compound	symmetry	theory	conventional cell volume (48 atoms) [Å³]
LiTa3O8	P21/c	DFT-PBEsol	547.2